Within PBEsol+DMFT, Cd₆Ni [R3̄m] is found to have a Sommerfeld coefficient γ of 5.537 mJ/(mol K²).

Within r²SCAN, YZrCu4Si4 [P4/mmm] is found to have a hull distance of 12 meV/atom, a cohesive energy of 4.96 eV/atom, a total density of states (TDOS) at E_F of 0.22 per eV per atom, a bare Sommerfeld coefficient of 5.3 mJ/(mol K²) and a ρ of 6.10 g/cm3.

Within PBEsol+DMFT, NbMoHf [I4mm] is found to have a Sommerfeld coefficient γ of 10.248 mJ/(mol K²).

Ba5Sb4 [Cmce] was studied in r²SCAN+rVV10, where its C_V,m at 50 K equals 144.9 J/(mol K), its C_V,m at 100 K equals 198.9 J/(mol K), its C_V,m at 200 K equals 217.8 J/(mol K), its C_V,m at 298 K equals 221.4 J/(mol K), its C_V,m at 600 K equals 224.1 J/(mol K) and its C_V,m at 1000 K equals 224.1 J/(mol K).